Computed values

Compound  Functional  Specific interfacial energy [J/m^2]
4H-SiC(0001)/BaSi6 interface  r2SCAN  1.11
LaRh3 on BeTe(001)  r2SCAN  -0.49
LaSe on GaN(0001)  r2SCAN  1.04
Pt2Te3 on c-BN(110)  r2SCAN  3.00
GdB2 on GaN(10-10)  r2SCAN  0.55
gallium arsenide (100)/vanadium interface  r2SCAN  0.21
silicon(100)/Y3Si5 interface, with segregated Ti  r2SCAN  0.79
SiGe(100)/LaIr5 interface  r2SCAN  -1.26
CdZnTe2(001)/C49-TiSi2 interface  r2SCAN  0.77
aluminum nitride (0001)/nitinol interface  r2SCAN  1.95
AlGaN2(000-1)/Sc3CoC4 interface  r2SCAN  -0.09
InGaAs2(001)/cobalt disilicide interface  r2SCAN  1.83
PdIn on SiGe(001)  r2SCAN  0.72
silicon(100)/Zr5Si3 interface  r2SCAN  0.953
aluminum nitride (10-10)/La2Sn5 interface  r2SCAN  1.06